Computed values

compound	space group	functional	HSE06 ionization potential of the most stable surface [eV]	surface EA (HSE06) [eV]
(201)-oriented Ac2MgSiN4 surface	Pnma, no. 62	HSE06, as a correction to r2SCAN+rVV10	3.24	1.49